DFT results

compound, symmetry, method, remark, net moment [μB/atom]
monoclinic InIrO6Sr2, C2/m, r²SCAN, -, 0.00
monoclinic CeNbO4, -, r²SCAN, the magnetic order is undecided, 0.17
SrAgScS3, Cmcm, PBEsol, -, 0.00
orthorhombic BrIZn, P2221, r²SCAN+rVV10, -, 0.00
trigonal CuHSnTh, P3m1, r²SCAN, -, 0.00
tetragonal GeMnNa, P4/nmm, r²SCAN, -, 1.30
tetragonal BiCu2I5, I4/m, r²SCAN+rVV10, -, 0.00
tetragonal Al2Pt2Y, I4/mmm, PBEsol, -, 0.00